Simulation summary

HSeY (P-6m2) by r²SCAN+rVV10 → magnetization M 0.00 μB/atom
AcN3W (R3c) by r²SCAN+rVV10 → magnetization M 0.00 μB/atom
BiCuTe2 (Pnma) by r²SCAN+rVV10 → magnetization M 0.00 μB/atom
Mn4Pd3Pt (I4/mmm), -1.2% strain applied along the [100] axis by PBEsol → magnetization M 0.00 μB/atom